With HSE06, we obtain for BaSrAgGe (space group R3m) a volume of the unit cell (hexagonal axes, Z = 3) of 480.3 Å³.